r2SCAN+rVV10 predicts that the Cr<sub>2</sub>AlC(10-10)/monoclinic Ga<sub>2</sub>O<sub>3</sub>(100) interface has a shortest nearest-neighbour distance across the interface of 1.82 Å and an interface dipole (ID) of 0.26 eV.